First-principles data

Q: What does r²SCAN+rVV10 give for InFrTe (Cmcm, no. 63)?
A: The energy above the convex hull is 47 meV atom⁻¹, the DOS at E_F is 0.04 per eV per atom, the band-structure Sommerfeld coefficient γ_band is 0.27 mJ/(mol K²), the density is 6.04 g cm⁻³ and the formation energy per atom including spin-orbit coupling is -0.791 eV per atom.

Task: estimate the DFT (r2SCAN) result for rock-salt silver bromide (AgBr).
Answer: C_V at 50 K 34.0 J/(mol K), C_V at 100 K 44.8 J/(mol K), C_V at 200 K 48.6 J/(mol K), C_V at 298 K 49.2 J/(mol K), C_V at 600 K 49.8 J/(mol K) and C_V at 1000 K 49.8 J/(mol K)
When it is measured, the heat capacity is 52.4 J/(mol K) (298 K).

Q: What does a learned potential, harmonic, at constant volume, without any electrons' part, on a structure that the potential relaxed and DFT didn't give for Rh4Ge3As (Pm, no. 6)?
A: The constant-volume heat capacity C_V at 298 K (MLIP, harmonic approximation) is 186.4 J/(mol K).

Task: estimate the PBEsol+DMFT result for Zr3Ti3Ir2 (R32).
Answer: coefficient of the T-linear term in the electronic heat capacity 25.952 mJ/(mol K²)

Task: estimate the DFT (r2SCAN) result for CoMnSb2 (Pmma, no. 51).
Answer: energy above the convex hull 106 meV atom⁻¹, cohesive energy (E_coh) 3.34 eV per atom, DOS at E_F 0.47 per eV per atom, band-structure Sommerfeld coefficient γ_band 4.48 mJ/(mol K²), density 7.81 g cm⁻³ and formation energy per atom including spin-orbit coupling -0.073 eV per atom

Task: estimate the DFT (r2SCAN) result for Cr2USi2 (I4/mmm, no. 139).
Answer: energy above the convex hull 0.0 meV atom⁻¹, cohesive energy (E_coh) 4.74 eV per atom, DOS at E_F 0.82 per eV per atom, band-structure Sommerfeld coefficient γ_band 9.65 mJ/(mol K²), density 7.78 g cm⁻³ and formation energy per atom including spin-orbit coupling -0.392 eV per atom

Q: What does PBEsol+DMFT give for CoNi2Cu (I4/mmm)?
A: The coefficient of the T-linear term in the electronic heat capacity is 118.64 mJ/(mol K²).

Q: What does r²SCAN+U+rVV10 give for MoAg3Br6Cl2 (C2/m, no. 12)?
A: The energy above the convex hull is 69 meV atom⁻¹, the DOS at E_F is 0.68 per eV per atom, the band-structure Sommerfeld coefficient γ_band is 19.3 mJ/(mol K²) and the density is 5.16 g cm⁻³.

Task: estimate the DFT (r2SCAN) result for Co2MnTi (P4/mmm, no. 123).
Answer: energy above the convex hull 0.0 meV atom⁻¹, cohesive energy (E_coh) 4.72 eV per atom, DOS at E_F 0.22 per eV per atom, band-structure Sommerfeld coefficient γ_band 2.08 mJ/(mol K²) and density 7.34 g cm⁻³

Task: estimate the r²SCAN+rVV10 result for Lu2CCl2 (R-3m, no. 166).
Answer: S_vib(50 K) 12.5 J/(mol K), S_vib(100 K) 45.5 J/(mol K), S_vib(200 K) 103.5 J/(mol K), S_vib(298 K) 146.0 J/(mol K), S_vib(600 K) 227.5 J/(mol K) and S_vib(1000 K) 290.0 J/(mol K)

Task: estimate the DFT (r2SCAN) result for Zn2AuCu (I-4m2, no. 119).
Answer: energy above the convex hull 0.0 meV atom⁻¹, cohesive energy (E_coh) 2.74 eV per atom, DOS at E_F 0.22 per eV per atom, band-structure Sommerfeld coefficient γ_band 2.04 mJ/(mol K²), density 11.53 g cm⁻³ and formation energy per atom including spin-orbit coupling -0.185 eV per atom

Task: estimate the PBEsol+DMFT result for VPb2O4 (I4/mmm, no. 139) (in the Ba2VO4 lattice).
Answer: coefficient of the T-linear term in the electronic heat capacity 49.532 mJ/(mol K²)